Formula  Space group  Case  Theory  Result
CrLiGe2O6  C2/c  -  r2SCAN+U  elastic constant (C46) -6.8 GPa
Ge5Si10C  P3m1  biaxially strained by +1% in the (0001) plane  DFT-HSE06  density of states within about 0.4 eV of the Fermi level 0.027 states/eV per atom
Ag2SrSbCl8  P2/m  -  r2SCAN+rVV10  volume 27 Å³/atom
Ba2IF3  P-3m1  -  DFT-r2SCAN  hole mass (in the ab plane) 1.3 m_e
MnInCl6  C2  -  r2SCAN+U+rVV10  exfoliation energy 11.9 meV/Å²; exfoliation energy 51 meV/atom; layer ionisation energy 7.56 eV; layer electron affinity 6.91 eV
calcium palladium antimonide (CaPd2Sb2)  P4/nmm  -  DFT-r2SCAN  colour CIELAB (L*) 75; colour CIELAB (a*) 12; colour CIELAB (b*) 24; colour CIELAB (C*) 26
SnMg2GeP4  I-4  n-type carriers  HSE06 + SOC  highest power factor over relaxation time (300 K) 14 ×10¹⁰ W/(m K² s); highest power factor over relaxation time (600 K) 51 ×10¹⁰ W/(m K² s); highest power factor over relaxation time (900 K) 88 ×10¹⁰ W/(m K² s)
platinum thallium hydride (PtTlH4)  C2/c  -  DFT-r2SCAN  unscreened plasma energy of free electrons 1.81 eV; least unscreened plasma energy over polarisations 0.74 eV; sunlight absorbed by an opaque piece 70 %; daylight through a 10 nm film 71 %; width of hyperbolic range 0.98 eV; mean interband ε2 from 800 to 2500 nm 4.4
Hf-Ni-Rh-Ga compound HfNiRhGa  F-43m  -  DFT-r2SCAN  electrons per atom (filled shells, Hf 5d) 3.0; band centre from the Fermi level (filled shells, Hf 5d) -3.24 eV; electrons per atom (filled shells, Ni 3d) 8.8; band centre from the Fermi level (filled shells, Ni 3d) -2.33 eV; electrons per atom (filled shells, Rh 4d) 8.3; band centre from the Fermi level (filled shells, Rh 4d) -3.19 eV
silver oxide (Ag3O)  P-31m  n-type carriers  HSE06 + SOC  highest power factor over relaxation time (300 K) 11 ×10¹⁰ W/(m K² s); highest power factor over relaxation time (600 K) 26 ×10¹⁰ W/(m K² s); highest power factor over relaxation time (900 K) 37 ×10¹⁰ W/(m K² s)
zirconium hydride (Zr5H8)  I4/m  -  DFT-r2SCAN  resistivity times mean free path along worst axis 20.7 ×10⁻¹⁶ Ω m²
Bi2AlS4Cl  C2/m  -  r2SCAN shifted to the HSE06 gap + SOC  refractive index at long wavelengths 2.97; electronic permittivity 8.85; refractive index at 589 nm 3.41; birefringence at long wavelengths 0.229; birefringence at 589 nm 0.342; onset of direct absorption at 1 per μm 2.31 eV